Simulation summary

Crystal	Symmetry	Theory	Result
Cd4ZnSe5	Imm2	Stillinger-Weber (force field)	unit-cell volume 532.6 Å³; number of formula units Z 2; volume per atom 26.63 Å³
ordered Ga2.5Al0.5N2P	Cm	MS2	unit-cell volume 328.0 Å³; number of atoms in the cell 24; volume per atom 13.67 Å³
GeSc2Se2Te2	I-4m2	SevenNet-l3i5 (machine-learned potential)	unit-cell volume 373.3 Å³; number of formula units Z 2
dimercury difluoride (HgF)	I4/mmm	vdW-DF2	unit-cell volume (8 atoms) 167.9 Å³
Ta6Fe7	R-3m	DFT-r2SCAN	unit-cell volume (hexagonal axes, Z = 3) 556.9 Å³; volume per atom 14.28 Å³
Dy2Co5Al12	R-3m	DFT-PBE	unit-cell volume (hexagonal axes, Z = 3) 876.1 Å³
Sn2SiGe5	Cm	DFT-r2SCAN	unit-cell volume 403.3 Å³; number of formula units Z 2
RbTaOF4	C2	r2SCAN+rVV10	unit-cell volume (14 atoms) 215.2 Å³
C5H5O2N3	P21/m	r2SCAN+rVV10	unit-cell volume 274.2 Å³; number of formula units Z 2
GeSi2O6	C2	DFT-r2SCAN	unit-cell volume 232.4 Å³; number of atoms in the cell 18
C9H12CuN4O4	P-1	r2SCAN+rVV10	unit-cell volume 549.6 Å³; number of formula units Z 2
TiV4Cr	P21/m	DFT-r2SCAN	unit-cell volume 170.4 Å³; number of atoms in the cell 12